First-principles data

ordered CsI₀.₂₅Cl₀.₇₅ (Cmmm), neutral V_I, under iodine-rich conditions
functional: r2SCAN+rVV10
formation enthalpy: 3.62 eV

AuCuPd₂ (R3m)
functional: DFT-r2SCAN
NN Pd–Cu separation: 2.60 angstrom
minimum Au–Au interatomic distance: 2.78 angstrom

SrYScTe4 (Pnma)
functional: DFT-r2SCAN
calculated electronic band gap: 0.94 eV

SnZnIn₂N₄ (Pm)
functional: HISS
calculated electronic band gap: 1.44 eV